{"formula": "monoclinic SnSi5", "sg": "Pm, monoclinic", "xc": "MACE-MPA-0 (machine-learned potential)", "conventional cell volume [Å³]": 272.9, "number of atoms in the cell": 12}
{"formula": "Sr2ScNbO6", "sg": "Fm-3m", "xc": "PBEsol", "volume of the conventional unit cell [Å³]": 523.4, "number of atoms in the cell": 40}